DFT results

Compound	Space group	System	measured	Method	Remark	Result
calcite-type AlBO3	-	-	-	r2SCAN, quasi-harmonic to first order, at constant pressure, with the electrons' part, if any	-	heat capacity at constant pressure at 300 K by r2SCAN 70.0 J/(mol K)
Mn12O5F19	P1	-	-	r2SCAN+U	-	energy above hull 57 meV/atom; states at Fermi level 0.22 per eV per atom; unenhanced Sommerfeld coefficient 18.7 mJ/(mol K²); density 4.20 g/cm³
Au8Al3 with platinum occupying 13 out of 32 gold sites and antimony occupying 6 out of 12 aluminum sites	-	-	-	r2SCAN meta-GGA	it fails the test of stability	volume change on forming from the elements -3.57 %; heat of formation -0.269 eV/atom; energy above competing phases 0.19 eV/atom
Sn3AgSr2	Cm, no. 8	-	-	r2SCAN meta-GGA	-	energy above hull 64 meV/atom; cohesive energy 3.23 eV/atom; states at Fermi level 0.47 per eV per atom; unenhanced Sommerfeld coefficient 6.66 mJ/(mol K²); density 6.10 g/cm³; formation energy with spin-orbit coupling -0.528 eV/atom
AlVGe	Fdd2, no. 43	-	-	r2SCAN meta-GGA	-	energy above hull 45 meV/atom; cohesive energy 4.30 eV/atom; states at Fermi level 0.29 per eV per atom; unenhanced Sommerfeld coefficient 2.04 mJ/(mol K²); density 5.74 g/cm³
Bi2Zr2Ba	I4/mmm, no. 139	-	-	r2SCAN+rVV10	-	energy above hull 105 meV/atom; cohesive energy 4.48 eV/atom; states at Fermi level 0.58 per eV per atom; unenhanced Sommerfeld coefficient 6.80 mJ/(mol K²); density 7.85 g/cm³; formation energy with spin-orbit coupling -0.603 eV/atom
Al2Cu4TiSc	P4/mmm, no. 123	-	-	r2SCAN meta-GGA	-	energy above hull 0.0 meV/atom; cohesive energy 4.33 eV/atom; states at Fermi level 0.25 per eV per atom; unenhanced Sommerfeld coefficient 4.80 mJ/(mol K²); density 5.97 g/cm³
Mg2(PO4)(OH)	Pnma	-	-	r2SCAN meta-GGA	-	isochoric heat capacity (50 K) 12.6 J/(mol K); isochoric heat capacity (100 K) 46.8 J/(mol K); isochoric heat capacity (200 K) 105.3 J/(mol K); isochoric heat capacity (298 K) 141.3 J/(mol K); isochoric heat capacity (600 K) 188.1 J/(mol K); isochoric heat capacity (1000 K) 205.2 J/(mol K)
Ca2VO4	I4/mmm	-	-	PBEsol+DMFT	-	electronic heat capacity coefficient γ 27.461 mJ/(mol K²)
Ba6IrAu2	Pnnm	-	-	r2SCAN meta-GGA	-	energy above hull 0.0 meV/atom; cohesive energy 3.40 eV/atom; states at Fermi level 0.54 per eV per atom; unenhanced Sommerfeld coefficient 11.52 mJ/(mol K²); density 5.55 g/cm³; formation energy with spin-orbit coupling -0.467 eV/atom
CaAl2As2	R-3m	-	-	DFT (PBEsol)	-	lowest optical phonon at the zone centre (negative if imaginary) 87.77 cm⁻¹; mean linear thermal expansion coefficient at 300 K 9.276 10⁻⁶/K; thermal expansion coefficient across the c axis at 300 K 8.428 10⁻⁶/K; thermal expansion coefficient along the c axis at 300 K 10.97 10⁻⁶/K; mean Grüneisen parameter at 300 K 1.042; heat capacity at constant pressure at 300 K 115.10 J/(mol K)
CrMgB4	P6/mmm, no. 191	-	-	r2SCAN meta-GGA	-	cohesive energy 5.27 eV/atom; states at Fermi level 0.28 per eV per atom; unenhanced Sommerfeld coefficient 3.96 mJ/(mol K²); density 3.79 g/cm³
ScZrCr4	I-4m2	-	-	r2SCAN meta-GGA	-	energy above hull 157 meV/atom; cohesive energy 3.79 eV/atom; states at Fermi level 1.08 per eV per atom; unenhanced Sommerfeld coefficient 15.30 mJ/(mol K²); density 5.54 g/cm³
La3Pd4Cu2	C2/m	-	-	r2SCAN meta-GGA	-	energy above hull 31 meV/atom; cohesive energy 4.65 eV/atom; states at Fermi level 0.38 per eV per atom; unenhanced Sommerfeld coefficient 8.10 mJ/(mol K²); density 8.17 g/cm³
Mn3FeRh2As3	Amm2	-	-	r2SCAN meta-GGA	-	energy above hull 23 meV/atom; cohesive energy 4.18 eV/atom; states at Fermi level 0.45 per eV per atom; unenhanced Sommerfeld coefficient 9.54 mJ/(mol K²); density 8.11 g/cm³
Ti2GeN	R-3m, no. 166	-	-	PBEsol+DMFT	-	electronic heat capacity coefficient γ 6.492 mJ/(mol K²)
AlGa2Ir2NiTi3	Amm2, no. 38	-	-	r2SCAN meta-GGA	-	energy above hull 5 meV/atom; cohesive energy 5.52 eV/atom; states at Fermi level 0.17 per eV per atom; unenhanced Sommerfeld coefficient 3.69 mJ/(mol K²); density 9.53 g/cm³; formation energy with spin-orbit coupling -0.822 eV/atom
Sc4MgFe2Ni	I4/mmm	double counting: fixed, bands: pbesol, kelvin: 600	-	PBEsol+DMFT at 600 K with a fixed double counting	-	magnetic ions' share of the states at the poorer edge of the gap by DMFT, taken as 0 if there is no gap or a wide band sets it 0.00 %; electronic heat capacity coefficient by DMFT 46.4 mJ/(mol K²)
Ru11Si5	Pm-3m, no. 221	-	-	PBEsol+DMFT	-	electronic heat capacity coefficient γ 68.06 mJ/(mol K²)
Al4Mg	Immm, no. 71	-	-	r2SCAN meta-GGA	-	energy above hull 32 meV/atom; cohesive energy 3.19 eV/atom; states at Fermi level 0.38 per eV per atom; unenhanced Sommerfeld coefficient 4.50 mJ/(mol K²); density 2.57 g/cm³
LiI	P63mc, no. 186	-	LiI (Fm-3m): standard entropy 87 J/(mol K) (298 K)	r2SCAN+rVV10	-	vibrational entropy (50 K) 19.6 J/(mol K); vibrational entropy (100 K) 37.2 J/(mol K); vibrational entropy (200 K) 62.8 J/(mol K); vibrational entropy (298 K) 80.6 J/(mol K); vibrational entropy (600 K) 114.0 J/(mol K); vibrational entropy (1000 K) 139.2 J/(mol K)
(10-10) GaRuMg2 surface	P63/mmc, no. 194	3.7-Å-thick slab	-	PBEsol+DMFT	-	electronic heat capacity coefficient γ 4.344 mJ/(mol K²)
GaNiMg2O6	R3, no. 146	under biaxial strain of +1% in the (0001) plane	-	PBEsol+DMFT	-	electronic heat capacity coefficient γ 7.91 mJ/(mol K²)
Ca2MnWO6	P21/c	-	-	r2SCAN+U	-	vibrational entropy (50 K) 11 J/(mol K); vibrational entropy (100 K) 49 J/(mol K); vibrational entropy (200 K) 134 J/(mol K); vibrational entropy (298 K) 205 J/(mol K); vibrational entropy (600 K) 358 J/(mol K); vibrational entropy (1000 K) 480 J/(mol K)